Simulation summary

According to DFT-PBE, Ti$_{3}$B$_{2}$N$_{2}$ (R$\bar{3}$m, #166) has a cell volume (hexagonal axes) of 192.2 Å³, a number of formula units Z of 3 and a volume per atom of 9.150 Å³.
According to EAM (force field), Al$_{4}$CuNi$_{2}$ (R$\bar{3}$m, #166) has a cell volume (hexagonal axes) of 352.3 Å³, a number of formula units Z of 3 and a volume per atom of 16.78 Å³.
According to DFT (LDA), SnIrScMg (F$\bar{4}$3m, #216) has a cell volume of 269.8 Å³ and a number of formula units Z of 4.
At the DFT (r2SCAN) level, V3Ni2 (I4/mmm) shows a cell volume (10 atoms) of 119.6 Å³ and a volume per atom of 11.96 Å³.
At the DFT-PBE level, BiCuO$_{3}$ (R$\bar{3}$c, #167) shows a cell volume (hexagonal axes) of 410.5 Å³ and a number of atoms in the cell of 30.
At the DFT (r2SCAN) level, Y$_{4}$Ge (I4$_{1}$/amd, #141) shows a cell volume (20 atoms) of 619.2 Å³.
According to MACE-MPA-0 (machine-learned potential), SnCaSr (Pnma, #62) has a cell volume of 415.7 Å³, a number of formula units Z of 4 and a volume per atom of 34.64 Å³.
At the DFT-PBE level, cadmium sulphide (Cmc2$_{1}$, #36) shows a cell volume of 207.2 Å³, a number of formula units Z of 4 and a volume per atom of 25.90 Å³.
According to DFT (r2SCAN), Ni$_{4}$Fe$_{5}$ (I4/mmm, #139) has a cell volume of 203.6 Å³, a number of atoms in the cell of 18 and a volume per atom of 11.31 Å³.
According to DFT (r2SCAN), CdAuSm (P$\bar{6}$2m, #189) has a cell volume (Z = 3) of 210.4 Å³.
According to hybrid DFT (HSE06), SnGe$_{8}$Si$_{3}$ (P3m1, #156) has a cell volume (12 atoms) of 277.0 Å³.
According to HSEsol, Zn$_{7}$Cd$_{4}$Mg$_{4}$GeSe$_{16}$ (P1, #1) has a cell volume of 797.1 Å³ and a number of formula units Z of 1.
At the PET-OMat-S (machine-learned potential) level, AgCrTi$_{2}$ (P4/mmm, #123) shows a cell volume of 63.10 Å³ and a number of atoms in the cell of 4.
At the PET-MAD-S 1.6 (machine-learned potential) level, CsKAu2F8 (Imm2) shows a cell volume (24 atoms) of 415.5 Å³.
According to r2SCAN+D3(BJ), GaAlTe$_{3}$ (P2$_{1}$/m, #11) has a cell volume (10 atoms) of 319.9 Å³ and a volume per atom of 31.99 Å³.
At the PET-OMAD-S (machine-learned potential) level, RbK5As2 (P3m1) shows a cell volume of 298.4 Å³ and a number of atoms in the cell of 8.
According to SevenNet-0+D3(BJ) (machine-learned potential), arsenic selenide (C2/m, #12) has a cell volume (20 atoms) of 463.9 Å³.
According to PET-OMAD-S (machine-learned potential), B2 ZnLa has a cell volume (2 atoms) of 49.73 Å³.
At the DFT (r2SCAN) level, Mo$_{3}$Hf$_{2}$N$_{4}$ (P$\bar{3}$m1, #164) shows a cell volume of 103.8 Å³ and a number of atoms in the cell of 9.
At the DFT-PBEsol level, HfTi (C2) shows a cell volume of 229.3 Å³ and a number of formula units Z of 6.
At the DFT (r2SCAN) level, BiNi$_{2}$Ho$_{5}$ (I4/mcm, #140) shows a cell volume of 773.8 Å³, a number of atoms in the cell of 32 and a volume per atom of 24.18 Å³.
At the DFT (r2SCAN) level, HfTaP (Pnma) shows a cell volume (Z = 4) of 199.3 Å³ and a volume per atom of 16.61 Å³.
At the r2SCAN+U level, CrAg$_{3}$F$_{7}$ (Cm, #8) shows a cell volume of 297.2 Å³ and a number of formula units Z of 2.
According to PET-OMAD-S (machine-learned potential), Tl$_{2}$PdBr$_{4}$Cl$_{2}$ (I4/mmm, #139) has a cell volume of 489.1 Å³ and a number of formula units Z of 2.